DFT results

formula, symmetry, functional, result
Y2CuGa3, P3m1, DFT (r2SCAN), NN Cu–Ga separation 2.53 angstrom; minimum Ga–Ga interatomic distance 2.59 angstrom; NN Y–Cu separation 2.90 angstrom; NN Y–Ga separation 2.96 angstrom
Ca₂ZnIn₈, P4/mmm, DFT (r2SCAN), NN Zn–In separation 2.85 angstrom; minimum In–In interatomic distance 3.06 angstrom; NN Ca–In separation 3.26 angstrom
CsCdInBr₄, P2₁/m, r2SCAN+rVV10, NN Cd–Br separation 2.57 angstrom; NN In–Br separation 3.03 angstrom; NN Cs–Br separation 3.56 angstrom
HfNiCu, I4mm, DFT (r2SCAN), NN Hf–Cu separation 2.63 angstrom; NN Hf–Ni separation 2.65 angstrom
MgInSn₂, Cmcm, DFT (r2SCAN), NN Mg–In separation 3.02 angstrom; NN Mg–Sn separation 3.05 angstrom
Ti₈FeCo₂, C2/m, DFT (r2SCAN), NN Ti–Co separation 2.23 angstrom; NN Ti–Fe separation 2.39 angstrom
Mn₂MoAl, Fm-3m, DFT (r2SCAN), NN Mn–Al separation 2.66 angstrom; NN Mn–Mo separation 2.66 angstrom
Na3Er2BiS6, C2/m, DFT (r2SCAN), NN Er–S separation 2.72 angstrom; NN Bi–S separation 2.81 angstrom; NN Na–S separation 2.86 angstrom